First-principles data

Ba3GeS5 (space group Pnma) / BEEF-vdW / ΔH_f -1.70 eV per atom
ZrFe4Cu (space group F-43m) / DFT-r2SCAN / mean net atomic charge of Zr from Bader analysis 1.51 e / mean net atomic charge of Fe from Bader analysis -0.30 e / mean net atomic charge of Cu from Bader analysis -0.30 e
MgHg4STe4 (space group Imm2) / DFT-HSE06 / theoretical band gap 0.31 eV
L12 VPt3 / DFT-r2SCAN / high-frequency edge of the phonon DOS 252 1/cm / mean vibrational frequency 143 1/cm / Debye temperature from the first moment of the phonon density of states 274 K / widest gap in the phonon density of states 0 1/cm / ZPE 26.6 meV/atom / specific heat at constant volume at 298 K 0.150 kJ/(kg K)
MgPd5Zn2 (space group I4/mmm) / DFT-r2SCAN / unscreened plasma frequency 4.1 eV / Fermi-surface rms of the electron group velocity 0.73 ×10⁶ m/s / Allen–Dynes logarithmically averaged phonon energy 13 meV / ħω̄_2 17 meV / λ⟨ω²⟩ 29 meV² / λ-weighted median phonon energy 14 meV
CdGeBr6 (space group R-3), with the lattice vectors of CdSiBr6 / DFT-r2SCAN (remark: without LO-TO splitting) / highest phonon wavenumber at q = 0 (without LO–TO splitting) 203 1/cm
C13H11NSSe (space group P-1) / r²SCAN+rVV10 shifted to the HSE06 gap / n_∞ 1.96 / ε_∞ 3.82 / RI at 589 nm 2.06 / Δn (long-wavelength limit) 0.499 / optical birefringence at 589 nm 0.631 / V-number 10
Zr8Co2Ru (space group C2/m) / DFT-r2SCAN / zz component of the Co electric-field-gradient tensor in its principal axis system 5.09 ×10²¹ V/m² / η of the EFG at Co 0.45 / absolute value of eQV_zz/h at the cobalt nucleus 51.7 MHz / Co NQR frequency ν_NQR (highest line) 10.8 MHz / zz component of the Ru electric-field-gradient tensor in its principal axis system -3.14 ×10²¹ V/m² / η of the EFG at Ru 0.38
MgSiAs2(101) (I-42d)/AgGaS2(101) (I-42d) interface, fit 3 / r²SCAN+rVV10 with dielectric-dependent hybrid r²SCAN band edges (remark: this method missed its lab check) / valence band offset of MgSiAs2 with respect to AgGaS2 0.42 eV / conduction band offset of MgSiAs2 with respect to AgGaS2 -0.25 eV
CuI (space group P42/m) / DFT-r2SCAN / magnetic moment 0.00 μ_B/atom
M'-type TmTaO4 / DFT-r2SCAN / highest polar LO phonon frequency 834 1/cm
AgCuAl2Se4 (space group I-4) / rev-vdW-DF2 / lowest zone-center optical phonon frequency (negative if imaginary) 26.36 1/cm
melt-quenched amorphous SiH (atomic ratio Si:H = 58:42, mass density 1.839 g cm⁻³) / r²SCAN+rVV10 (remark: a learned potential made the glass) / mean Z*_H -0.55 e / mean Z*_Si 0.40 e
CaAl2O4 (space group P21/m) / PBE0 / theoretical E_g^dir 7.66 eV / mass density 3.64 g/cc / energy above the lowest-energy combination of other phases -1 meV/atom [measured: CaAl2O4 (monoclinic, P21/c): density 2982 kg/m³]
NaCaBe2(BO3)2F (space group Cc) / DFT-r2SCAN / low-frequency dielectric constant 7.6
BaAu3Bi (space group C2/m) / r²SCAN+rVV10 / average Bader volume per Ba atom 26.4 Å^3 / average Bader volume per Au atom 25.2 Å^3 / average Bader volume per Bi atom 27.4 Å^3
NaAuS2 (space group C2/m) / DFT-PBEsol / lowest zone-center optical phonon frequency (negative if imaginary) 96.60 1/cm / directionally averaged lattice thermal conductivity κ_L at 300 K 5.270 W/m-K / direction-averaged lattice contribution to the thermal conductivity at 300 K with every element isotopically pure 5.283 W/m-K
ZnTi4N3 (space group P63/mmc) / DFT-r2SCAN (remark: metallic, and in good metals electrons carry most of the heat) / electronic thermal conductivity LσT at 300 K (Wiedemann–Franz) 11 W/m-K / ratio of bulk modulus to shear modulus 1.61 / longitudinal wave speed c_L 8.15 km/s / shear sound velocity 4.75 km/s / mean sound velocity v_m 5.27 km/s / θ_Debye 701 K / glass limit of κ_lat 2.0 W/m-K
Li2Ca2NdYF12 (space group C2), (001) surface / DFT-r2SCAN / γ_surf 0.70 J m-2
Lu2CAt2 (space group P-3m1) / rVV10 / elastic stiffness coefficient c33 55.85 GPa / elastic stiffness coefficient c44 8.84 GPa / Poisson's ratio from the Hill-averaged bulk and shear moduli 0.280
Li3In2 (space group R-3m), (0001) face, a half layer of Li termination above Li and In / DFT-r2SCAN / work function φ 2.99 eV
Sr2ZnGa4Ge3 (space group P-4m2) / DFT-r2SCAN / N(E_F) 0.23 per eV per atom
K2CeYSe4 (space group P2/m) / r²SCAN+rVV10 / site-resolved magnetic moment (Ce) 1.01 μB
Pd6Ag5Au (space group Cmmm) / DFT-r2SCAN / imaginary part of the interband dielectric function at 3 eV 10 / imaginary part of the interband dielectric function at 5 eV 4.6